First-principles data

TaFeRuIr (Pmmm); r2SCAN + SOC; Fe orbital moment for magnetization along the b axis 0.058 μ_B
SrHf2S4 (Cmcm); HSE06; calculated electronic band gap Eg with SOC included 0.00 eV
Ga7AlAs2Sb6 (Pm); PET-MAD-S 1.6 (machine-learned potential); volume 27.4 Å3/atom
Zr2AsPTeSe (Cm); LDA; volume 20.1 Å3/atom
Sc2HfO5 (C2/c); HSE06; calculated band gap 5.83 eV
TiTa2W3 (P4/mmm); r²SCAN; width of the hyperbolic region 0.00 eV; average interband contribution to Im(ε) in the 800–2500 nm range 23
Cu3Ag (I4/mmm); r²SCAN; formation enthalpy 0.10 eV per atom
Cr(BF4)2 (C2/m); r2SCAN+U+rVV10; net spin moment 0.00 μB per atom